Simulation summary

Al3Be5B4 in #121 was studied in DFT (PBE), where its net moment equals 0.00 μB per formula unit.
AlBe4Pt in #216 was studied in r2SCAN meta-GGA, where its net moment per formula unit equals 0.00 μB.
Within LDA+U, NiF3 (nickel trifluoride) in #221 (remark: doubtful; another spin order may be lower) is found to have a magnetic moment of 1.00 μB per formula unit.
PtCo in #221 was studied in DFT (PBE) (remark: another spin order may be lower), where its net moment equals 2.26 μB per formula unit.
Mo3Fe3Sn2 in R-3m was studied in PW91 (remark: another spin order may be lower), where its magnetic moment per formula unit equals 5.25 μB.
Ni5Pt2 in #12 was studied in r2SCAN meta-GGA, where its net moment equals 4.64 μB/formula unit.
Within r2SCAN meta-GGA, AlCu5Co2 in #166 (remark: another spin order may be lower) is found to have a total spin moment of 3.60 μB/formula unit.
Within r2SCAN meta-GGA, MnCuKTe2 in #129 is found to have a net moment per formula unit of 0.00 μB.
Within r2SCAN meta-GGA, GaIn3Sr2As4 in #156 is found to have a total magnetic moment of 0.00 μB per formula unit.
Mn6YGe6 in #191 was studied in DFT-LDA (remark: other calculations of this phase find no net moment), where its magnetic moment equals 11.96 μB per formula unit.
Within rev-vdW-DF2, InGeSe3 in #162 is found to have a net moment per formula unit of 0.00 μB.
Within r2SCAN meta-GGA, Tc2LaB2 in #70 is found to have a total magnetic moment of 1.2 μB/formula unit.